{"compound": "VPt3", "space_group": "P6_3/mmc", "method": "r²SCAN", "E(lowest non-FM order) − E(FM) [meV per magnetic atom]": -8}